| Compound | Space group | Functional | Maximum sphere-projected spin moment m_s without 4f moments [Bohr magnetons] |
|---|---|---|---|
| orthorhombic Ho6Co2Al | #71 | r2SCAN | 0.72 |